First-principles data

Na3VTe4 (space group P-43m) was studied in GGA-PBE, where its total magnetic moment equals 0.00 μB per formula unit. Ti3C2P2 (space group P-3m1) was studied in r²SCAN, where its total magnetic moment equals 0.00 μB per formula unit. Within GGA-PBEsol, PuNaKCl6 (space group Cm, #8) (remark: another spin order may be lower) is found to have a total magnetic moment of 4.00 μB per formula unit. Within r²SCAN, Rb2VPAs (space group Immm) (remark: another spin order may be lower) is found to have a total magnetic moment of 1.92 μB per formula unit. Hf2LiN3 (space group Cmce, #64) was studied in HSE, where its total magnetic moment equals 0.00 μB per formula unit. Within AM05, LaMoO4 (space group I41/amd) (remark: another spin order may be lower) is found to have a total magnetic moment of 0.96 μB per formula unit. Within r²SCAN, Al4CaBaO8 (space group Imm2, #44) is found to have a total magnetic moment of 0.00 μB per formula unit. Within r²SCAN, AgMn3N (space group P-4m2, #115) is found to have a total magnetic moment of 0.00 μB per formula unit. Within r2SCAN+rVV10, LiNaGeS3 (space group Cc, #9) is found to have a total magnetic moment of 0.00 μB per formula unit. CoPdCaAs2 (space group P-4m2, #115) was studied in optB86b-vdW, where its total magnetic moment equals 0.00 μB per formula unit. BaPtSe6 (space group R-3) was studied in GGA-PBE, where its total magnetic moment equals 0.00 μB per formula unit. Bi8NiAl7B16O48 (space group C2, #5) was studied in r²SCAN (remark: the magnetic order is undecided), where its total magnetic moment equals 3.00 μB per formula unit. Within r²SCAN, FeIn31O32 (space group I4mm) (remark: the magnetic order is undecided) is found to have a total magnetic moment of 5.00 μB per formula unit. Fe9Ge3O16 (space group Pm, #6) was studied in r2SCAN+U, where its total magnetic moment equals 0.00 μB per formula unit. Ag5In5Sn2(SO4)12 (space group P2/m) was studied in HSE, where its total magnetic moment equals 0.00 μB per formula unit. Within r²SCAN, Co5Ge (space group Cmme, #67) is found to have a total magnetic moment of 8.73 μB per formula unit. HfTi4N5 (space group I4/m) was studied in r²SCAN, where its total magnetic moment equals 0.00 μB per formula unit. Na2PtH4 (space group P4/mmm) was studied in r²SCAN, where its total magnetic moment equals 0.00 μB per formula unit. Within r²SCAN, Hf2Al3 (space group Fdd2) is found to have a total magnetic moment of 0.00 μB per formula unit. rutile iron difluoride was studied in HSE (remark: in its own antiferromagnetic order), where its total magnetic moment equals 0.00 μB per formula unit. Within GGA-PBE, IrCo3 (space group Pm-3m) is found to have a total magnetic moment of 5.23 μB per formula unit. Within r2SCAN+U, 2H-barium manganese trioxide (space group P6_3/mmc, #194) is found to have a total magnetic moment of 0.00 μB per formula unit. Within r2SCAN+U, VMgLa2O6 (space group P2_1/c, #14) is found to have a total magnetic moment of 0.00 μB per formula unit. Within vdW-DF-cx, Ta2PbS4 (space group R-3m, #166) is found to have a total magnetic moment of 0.00 μB per formula unit. Ir2CaSrO6 (space group C2/m, #12) was studied in GGA-PBEsol, where its total magnetic moment equals 0.40 μB per formula unit. AcLuSe3 (space group Pnma, #62) was studied in r2SCAN+rVV10, where its total magnetic moment equals 0.00 μB per formula unit. Co8Ir2AlTi (space group P-4m2, #115) was studied in r²SCAN (remark: doubtful; another spin order may be lower), where its total magnetic moment equals 14.56 μB per formula unit. Within AM05, MnCu4ZnIn2 (space group P4/mmm) (remark: another spin order may be lower) is found to have a total magnetic moment of 3.47 μB per formula unit. Within r²SCAN, TlGe2IBr4 (space group I4/mcm) is found to have a total magnetic moment of 0.00 μB per formula unit. Within r²SCAN, TbSbTe (space group Pnma, #62) (remark: 4f moments left out) is found to have a total magnetic moment of 0.00 μB per formula unit. Within r²SCAN, Rh3Co3Nb2 (space group Im-3m, #229) (remark: the magnetic order is undecided) is found to have a total magnetic moment of 3.23 μB per formula unit. NiMn2Cr (space group Fm-3m, #225) was studied in rMS-RPBEl (remark: doubtful; another spin order may be lower), where its total magnetic moment equals 5.22 μB per formula unit.